compound; space group; functional; mean Bader effective charge QB of Fe [e]; mean Bader effective charge QB of Rh [e]; mean Bader effective charge QB of Ir [e]
Fe2Rh5Ir2; P-1; r2SCAN; 0.74; -0.14; -0.40